{"compound": "AlRhPdZn", "space_group": "Imm2", "method": "PBEsol+DMFT", "electronic heat capacity coefficient γ [mJ/(mol K²)]": 3.968}
{"compound": "IrB", "system": "slab model of the (100) surface, about 8 Å thick, with rhodium in place of the outermost iridium", "method": "PBEsol+DMFT", "electronic heat capacity coefficient γ [mJ/(mol K²)]": 3.008}
{"compound": "ZrTa₂TiO₈", "space_group": "P2/m", "system": "under an applied pressure of 7.5 GPa", "method": "PBEsol+DMFT", "electronic heat capacity coefficient γ [mJ/(mol K²)]": 39.64}
{"compound": "CaCo₂Si₂", "space_group": "I4/mmm", "system": "(1 0 0) surface, 11.5 Å slab", "method": "PBEsol+DMFT", "electronic heat capacity coefficient γ [mJ/(mol K²)]": 8.000}
{"compound": "SrCo₄P₃", "space_group": "P4/mmm", "system": "in the unit cell of SrRh₄P₃", "method": "PBEsol+DMFT", "electronic heat capacity coefficient γ [mJ/(mol K²)]": 23.816}
{"compound": "Ba₂Ir₂RhAuB₄", "space_group": "C222", "method": "PBEsol+DMFT", "electronic heat capacity coefficient γ [mJ/(mol K²)]": 8.24}
{"compound": "CoNiAs", "space_group": "P4/nmm", "method": "PBEsol+DMFT", "electronic heat capacity coefficient γ [mJ/(mol K²)]": 2.496}
{"compound": "CoCu₂Al₂", "space_group": "I4mm", "method": "PBEsol+DMFT", "electronic heat capacity coefficient γ [mJ/(mol K²)]": 5.635}
{"compound": "TaRhFe", "space_group": "P6₃/mmc", "method": "PBEsol+DMFT", "electronic heat capacity coefficient γ [mJ/(mol K²)]": 5.748}
{"compound": "Ru₂Co₁₁NiZn₂", "space_group": "I4/mmm", "method": "PBEsol+DMFT", "electronic heat capacity coefficient γ [mJ/(mol K²)]": 144.56}
{"compound": "FeNiSb", "space_group": "P6̄2m", "method": "PBEsol+DMFT", "remark": "not the ground state", "electronic heat capacity coefficient γ [mJ/(mol K²)]": 38.55}
{"compound": "Al₂Ru", "space_group": "Pmmm", "method": "PBEsol+DMFT", "electronic heat capacity coefficient γ [mJ/(mol K²)]": 1.581}